RhCu7 (space group Fm-3m), neutral N interstitial, 32-atom cell by r2SCAN+SOC → density of states within about 0.4 eV of the Fermi energy 0.365 states/eV per atom